crystal & symmetry & theory & remark & result \\
\hline
barium magnesium cobalt fluoride (BaMgCoF6) & C2/c, no. 15 & r2SCAN+U & has imaginary modes & phonon ω_min (imaginary modes negative) -21 cm⁻¹; largest phonon frequency in the Brillouin zone 526 cm⁻¹ \\
rubidium mercury fluoride (Rb2HgF4) & I4/mmm, no. 139 & r2SCAN & has imaginary modes & phonon ω_min (imaginary modes negative) -60 cm⁻¹; largest phonon frequency in the Brillouin zone 453 cm⁻¹; maximum ω_LO(Γ) 424 cm⁻¹ \\
barium zinc oxide (Ba2ZnO3) & C2/c, no. 15 & r2SCAN & has imaginary modes & phonon ω_min (imaginary modes negative) -11 cm⁻¹; largest phonon frequency in the Brillouin zone 615 cm⁻¹; maximum ω_LO(Γ) 615 cm⁻¹ \\
barium calcium niobium oxide (BaCaNb4O12) & P4/mmm, no. 123 & r2SCAN & has imaginary modes & phonon ω_min (imaginary modes negative) -198 cm⁻¹; largest phonon frequency in the Brillouin zone 932 cm⁻¹ \\
CuS2Sb & Pnma, no. 62 & r2SCAN+rVV10 & has imaginary modes & phonon ω_min (imaginary modes negative) -15 cm⁻¹; largest phonon frequency in the Brillouin zone 341 cm⁻¹ \\
Sr(IO3)2·H2O & C2/c, no. 15 & r2SCAN & has imaginary modes & phonon ω_min (imaginary modes negative) -26 cm⁻¹; largest phonon frequency in the Brillouin zone 3607 cm⁻¹; maximum ω_LO(Γ) 3607 cm⁻¹ \\
indium aluminum fluoride (In3AlF6) & Fm-3m, no. 225 & r2SCAN & has imaginary modes & phonon ω_min (imaginary modes negative) -89 cm⁻¹; largest phonon frequency in the Brillouin zone 611 cm⁻¹; maximum ω_LO(Γ) 611 cm⁻¹ \\
narsarsukite (Na2O11Si4Ti) & - & r2SCAN & has imaginary modes & phonon ω_min (imaginary modes negative) -390 cm⁻¹; largest phonon frequency in the Brillouin zone 1169 cm⁻¹; maximum ω_LO(Γ) 1169 cm⁻¹ \\
zirconium telluride (ZrTe5) & Cm, no. 8 & r2SCAN+rVV10 & has imaginary modes & phonon ω_min (imaginary modes negative) -18 cm⁻¹; largest phonon frequency in the Brillouin zone 227 cm⁻¹; maximum ω_LO(Γ) 223 cm⁻¹ \\
CuO5SrTe & C2/c, no. 15 & r2SCAN & has imaginary modes & phonon ω_min (imaginary modes negative) -36 cm⁻¹; largest phonon frequency in the Brillouin zone 772 cm⁻¹ \\
Ag2F6Te & P4_2/mnm, no. 136 & r2SCAN & has imaginary modes & phonon ω_min (imaginary modes negative) -151 cm⁻¹; largest phonon frequency in the Brillouin zone 495 cm⁻¹ \\